When Nb2O5 (Cmmm) is calculated with MACE-MPA-0 (machine-learned potential), the cell volume V (Z = 2) is 202.6 Å³. We ran r²SCAN on trigonal InGa2Al3Sb6 (P3m1, No. 156) and found that its cell volume V is 362.0 Å³ and its number of atoms in the cell is 12. We ran PET-MAD-S 1.6 (machine-learned potential) on orthorhombic tellurium dioxide (Ima2, No. 46) and found that its cell volume V is 400.8 Å³, its number of atoms in the cell is 24 and its volume per atom is 16.70 Å³. When orthorhombic MgHgSeTe (Pmm2, No. 25) is calculated with GGA-PBEsol, the cell volume V is 122.4 Å³ and the number of atoms in the cell is 4. When monoclinic Na3BiO4 (C2/m, No. 12) is calculated with r²SCAN, the cell volume V (16 atoms) is 204.0 Å³. When NbNi4 (I4/m) is calculated with HSE, the cell volume V is 116.8 Å³ and the number of atoms in the cell is 10. When tetragonal Pd2B (I4/mcm, No. 140) is calculated with HSE, the cell volume V (Z = 4) is 140.0 Å³. When ScIn2AlN4 (R-3m) is calculated with GGA-PBEsol, the cell volume V (hexagonal axes) is 267.3 Å³, the number of formula units Z is 3 and the volume per atom is 11.14 Å³.